First-principles data

Calculations on amorphous Al₂O₃-BaO (49.6 mol% BaO, balance Al₂O₃) with r2SCAN+rVV10 (remark: a learned potential made the glass) yield a harmonic specific heat at 100 K of 0.210 J/(g K), a harmonic specific heat at 150 K of 0.303 J/(g K), a harmonic specific heat at 200 K of 0.379 J/(g K), a harmonic specific heat at 250 K of 0.440 J/(g K), a harmonic specific heat at 300 K of 0.487 J/(g K) and a harmonic specific heat at 400 K of 0.553 J/(g K). With r2SCAN meta-GGA, we obtain for PIO₄ in C2/c, No. 15 a hole effective mass along a direction 12° from [101] of 1.6 m0, a m_h* (∥ b) of 2.8 m0 and a hole effective mass along a direction 12° from [10−1] of 4.9 m0. Calculations on CaMgSbH in P4/nmm, No. 129 with mBJ yield a calculated bandgap of 0.94 eV. With r2SCAN meta-GGA, we obtain for AuSiAs in R3m, No. 160 (ε_[11-20] = -1.5%, uniaxial) a frequency of the lowest Γ-point optical mode (negative values denote imaginary frequencies) of 84.12 cm⁻¹, an average electronic part of the relative permittivity of 11.45 and a direction-averaged n(0) of 3.384. With HSE06 hybrid DFT, we obtain for AgHf2TeO8 in Cmmm a calculated minimum direct band gap of 2.13 eV and a calculated energy gap including spin-orbit interaction of 2.09 eV. Calculations on As substituting for Se (next to 1 Cu and 1 Nb) in KCu2NbSe4 in Pm (1 in 16) with vdW-DF-cx (remark: doubtful: it includes the strain energy of another functional's geometry) yield a ΔE_sub of 2.00 eV. Calculations on Zr₂FeAg in P4/mmm, No. 123 with r2SCAN meta-GGA yield a mean interband ε″ (800–2500 nm) of 37. With HSE06 hybrid DFT, we obtain for Yb3SiO in Pnma a calculated bandgap of 0.00 eV.